First-principles data

A two-dimensional (2D) nanosheet of PtSeTe (bilayer, 180° twist, Te on top of Te) was studied in DFT-LDA, where its bilayer binding energy equals 0.343 J/m².
A two-dimensional (2D) nanosheet of ScSbSeTe₂ (bilayer, parallel stacking, Se over Sc) was studied in PBE+D3(BJ), where its bilayer binding energy equals 0.367 J/m².
A two-dimensional (2D) nanosheet of MoSe₂ (parallel bilayer, Se-on-Se stacking) was studied in PET-OMAD-S+D3(BJ) (machine-learned potential), where its bilayer binding energy equals 0.580 J/m².
A sheet of MoSTe (two layers, turned 180°, S over a hollow) was studied in PBE+D3(BJ), where its bilayer binding energy equals 0.528 J/m².
Within r2SCAN+rVV10, a sheet of BN (two layers, turned 180°, N over a hollow) is found to have a bilayer binding energy of 0.305 J/m².
A two-dimensional (2D) nanosheet of SnBiSbTe₄ (bilayer, one layer rotated by 180°, Te directly above Bi) was studied in rVV10, where its bilayer binding energy equals 0.400 J/m².
A two-dimensional (2D) nanosheet of Bi₂SeTe₂ (bilayer, parallel stacking, Te over Bi) was studied in PET-OMAD-S+D3(BJ) (machine-learned potential), where its bilayer binding energy equals 0.614 J/m².
Within MACE-MPA-0+D3(BJ) (machine-learned potential), a sheet of PbHgTe2 (two layers, parallel, Te over a hollow) is found to have a bilayer binding energy of 0.407 J/m².